Computed values

HSE06 predicts that Mg2Ge2AsP3 (space group No. 5) (remark: doubtful: it includes the strain energy of another functional's geometry) has an energy relative to the composition-weighted average of MgGeP2 and MgGeAs2 in their I-42d forms of 2.621 meV/atom.